Q: What does r2SCAN give for Ca2CoCuN2 (space group Pmmm) (at 300 K)?
A: The median heat-carrier speed in the most thermally conductive direction is 4.4 km/s and the median lifetime of the phonons responsible for heat conduction along the easiest heat-flow direction is 6.3 ps.

Task: estimate the r²SCAN+rVV10 with HSE06 band edges result for the 2D heterostructure Mo$_{0.25}$W$_{0.75}$Se$_{2}$/PtSe$_{2}$.
Answer: conduction band lineup (Mo$_{0.25}$W$_{0.75}$Se$_{2}$ measured from PtSe$_{2}$) 0.472 eV

Task: estimate the PET-OMAD-S (machine-learned potential) result for Ba$_{2}$NaKBr$_{6}$ (space group R3).
Answer: volume 38.1 Å³ per atom

Q: What does r²SCAN+rVV10 give for a titanium dopant on a lanthanum site (Ti$_{La}$) in ZnFeLa$_{2}$O$_{6}$ (space group R$\bar{3}$) (1-in-8 replacement) (remark: doubtful: the cells may differ in a second way, such as a distortion that only some of them made, so their differences needn't come from the stated change)?
A: The DOS within ~0.4 eV of E$_{F}$ is 0.095 states/eV per atom and the spin polarization near E$_{F}$ is 68.38 %.

Q: What does SevenNet-0 (machine-learned potential) give for ZnHg$_{2}$MgCd$_{2}$S$_{6}$ (space group Cm)?
A: The shear modulus (VRH average) is 16.44 GPa, the modulus of elasticity (Hill average) is 44.63 GPa, the maximum zone-centre vibrational frequency of the computational cell is 317.4 cm^-1, the enthalpy of mixing ΔH$_{mix}$ from the Cm end members Cd$_{2}$Hg$_{3}$ZnS$_{6}$ and Cd$_{2}$Mg$_{3}$ZnS$_{6}$ is 3.632 meV atom⁻¹, the isotropic Poisson ratio (VRH) is 0.357 and the polycrystalline longitudinal sound velocity is 3.834 km/s.

Q: What does r²SCAN+rVV10 give for P4mm BaTiO3(100) on F-43m YNiBi(100)?
A: The work per unit area to separate the interface into two free surfaces is 1.56 J/m^2, the shortest film–substrate distance is 1.79 angstrom and the interfacial dipole is 0.05 eV.

Task: estimate the r2SCAN result for ThCr2Si2-type Rh$_{2}$BaAs$_{2}$.
Answer: direction-averaged coefficient of linear thermal expansion (CLTE) at 300 K 13.6 ppm/K, mean linear CTE at 300 K (full QHA) 15.3 ppm/K, Gruneisen constant at 300 K 1.69, thermal pressure slope α$_{V}$·K$_{T}$ at 300 K 3.2 MPa/K and ZPE-induced relative change in equilibrium volume 0.38 % of volume

Task: estimate the HSE06 result for a vacancy on the magnesium sublattice (v$_{Mg}$) in brannerite-type magnesium metavanadate.
Answer: triple donor level (+3/+2) below E$_{c}$ 3.23 eV, double donor level (+2/+1) above E$_{v}$ 1.75 eV and double donor level (+2/+1) below E$_{c}$ 2.41 eV

Task: estimate the r2SCAN result for the (001) S-phase Al$_{2}$CuMg surface (top layer half a plane of MgCu, then Al).
Answer: perpendicular relaxation of the outermost magnesium atoms away from the slab's central plane -0.24 angstrom and perpendicular relaxation of the outermost copper atoms away from the slab's central plane -0.22 angstrom

Task: estimate the HSE06 result for LaSeO$_{3}$F (space group P$\bar{1}$).
Answer: volume 19.6 Å³ per atom

Task: estimate the r²SCAN with spin–orbit coupling result for holes in NbCu$_{3}$Te$_{3}$S (space group R3m) (remark: The undoped crystal's own electrons and holes change the coefficient by 10 μV/K or more up to 10¹⁸ per cm³ at 900 K, and the second set's often at heavier doping and lower temperature too. Those values hang on the gap, and on giving electrons and holes the same relaxation time. r2SCAN usually makes a gap too narrow. HSE06 gives these bands a gap of 1.39 eV).
Answer: maximum power factor divided by relaxation time at 300 K 6.7 ×10¹⁰ W/(m K² s), maximum power factor divided by relaxation time at 600 K 20 ×10¹⁰ W/(m K² s) and maximum power factor divided by relaxation time at 900 K 32 ×10¹⁰ W/(m K² s)

Q: What does r²SCAN+rVV10 give for melt-quenched amorphous O$_{71.43}$Ta$_{28.57}$ (remark: a learned potential made the glass)?
A: The specific mass is 7.62 g/cm3.